Computed values

1. CaPb2UO6 (No. 14): r2SCAN average volume per atom 15.7 Å³ per atom
2. NbMoN (No. 129): r2SCAN E_f -0.90 eV/atom
3. RuAgCu2 (No. 156): SevenNet-0 (machine-learned potential) lowest zone-center optical phonon frequency (negative if imaginary) 34.57 cm⁻¹
4. CuF4 (No. 43): r2SCAN average volume per atom 11.2 Å³ per atom
5. Pb2O(SO4) (No. 12): r2SCAN density 6.95 g/cc, formation energy ΔEcp relative to the most competing phases -13 meV atom⁻¹, cohesive energy per atom 4.37 eV/atom [measured: density = 6.92 g/cm³ (lanarkite, single crystal, flotation)]
6. Nb2AlB3 (P6/mmm): LDA density 6.42 g/cc, density of states at the Fermi level 0.37 per eV per atom
7. full-Heusler LuPd2Sn: revTPSS density of electronic states g(E) within roughly 0.2 eV on either side of the Fermi level 0.428 states/eV per atom, average vF 5.756 10⁵ m/s
8. ZrAu2 (No. 139): r2SCAN (remark: the magnetic order is undecided) largest atom-resolved magnetic moment 0.22 Bohr magnetons, μ0M 0.00 T, abs(P(EF)) 0.0 %, magnetic energy difference ΔE = E_other − EFM (lowest-energy other order) -1.3 meV per magnetic atom
9. Ti (No. 225), (111) biaxial strain, ε = +1.6%: PBEsol electron-phonon resistivity at 300 K 38.2 μΩ-cm [measured: unstrained Ti (phase not stated): resistivity = 42 μΩ cm (273 K, bulk metal)]
10. Ti2N2S (No. 194): r2SCAN density 4.30 g/cc, cohesive energy per atom 5.99 eV/atom
11. Tc4MnFeGe2 (No. 123): r2SCAN E_f -0.16 eV/atom
12. WMoC (Pnc2): revPBE density of electronic states g(E) within roughly 0.4 eV on either side of the Fermi level 0.532 states/eV per atom